First-principles data

| Formula | Symmetry | Method | Result |
|---|---|---|---|
| mullite-type YMn₂O₅ | - | r2SCAN+U | average Bader volume per Y atom 12.0 Å³; average Bader volume per Mn atom 7.7 Å³; average Bader volume per O atom 12.0 Å³ |
| tetragonal LaPtAl₂Si | I4mm, No. 107 | r2SCAN meta-GGA | average Bader volume per La atom 21.4 Å³; average Bader volume per Pt atom 34.1 Å³; average Bader volume per Al atom 8.6 Å³; average Bader volume per Si atom 24.9 Å³ |